First-principles data

strontium zirconium oxide (Sr2Zr7O16) [R-3, #148] was studied in r2SCAN shifted to the HSE06 gap, where its long-wavelength index of refraction equals 2.04, its electronic part of the relative permittivity (εel) equals 4.15, its refractive index at a wavelength of 589 nm equals 2.07, its zero-frequency electronic birefringence Δn(0) equals 0.044, its birefringence at 589 nm equals 0.048 and its Abbe's number equals 41.